First-principles data

* La3IrSn [Pnma]: DFT (r2SCAN) width of the photon-energy range with indefinite permittivity 0.00 eV, chroma √(a*² + b*²) 6, perceptual lightness L* 75, red–green coordinate a* 3, b* value 5, lowest principal plasma energy 1.03 eV
* tetragonal NdScGe [I4/mmm, tetragonal]: DFT (r2SCAN) width of the photon-energy range with indefinite permittivity 0.00 eV, chroma √(a*² + b*²) 4, perceptual lightness L* 74, red–green coordinate a* 3, b* value 2, lowest principal plasma energy 1.48 eV
* monoclinic Y<sub>2</sub>ScTe<sub>4</sub> [C2/m, monoclinic]: DFT (r2SCAN) width of the photon-energy range with indefinite permittivity 0.00 eV, chroma √(a*² + b*²) 7, perceptual lightness L* 61.8, red–green coordinate a* -4, b* value -6, planar-surface α<sub>s</sub> 70 %